First-principles data

| Compound | Space group | Theory | Remark | Enthalpy of mixing ΔH_mix from the R3̄m end members Ra₂AsI and Ba₂AsI [meV per atom] |
|---|---|---|---|---|
| Ba₅RaAs₃I₃ | No. 8 | r2SCAN+SOC | doubtful: it includes the strain energy of another functional's geometry | 1.523 |